Calculated properties

r²SCAN+rVV10 gives IrPCl₂ in P3m1 an atomization energy per atom with SOC of 4.12 eV atom⁻¹.
DFT (r2SCAN) gives PtMgLa₂O₆ in P2₁/c an atomization energy per atom with SOC of 5.92 eV atom⁻¹.
r²SCAN+rVV10 predicts that CoPt3O8 in R-3m has an atomization energy per atom with SOC of 4.42 eV atom⁻¹.
r²SCAN+rVV10 predicts that tantalum oxide trifluoride in Cmcm has an atomization energy per atom with SOC of 6.12 eV atom⁻¹.
DFT (r2SCAN) gives YScW2N6 in C2/c an atomization energy per atom with SOC of 6.35 eV atom⁻¹.
DFT (r2SCAN) gives potassium octafluorotantalate(V) in P6₃mc an atomization energy per atom with SOC of 4.82 eV atom⁻¹.
DFT (r2SCAN) predicts that MgTa2O6 in P42/mnm has an atomization energy per atom with SOC of 6.89 eV atom⁻¹.
DFT (r2SCAN) gives Hf3N4 in C2/m an atomization energy per atom with SOC of 7.19 eV atom⁻¹.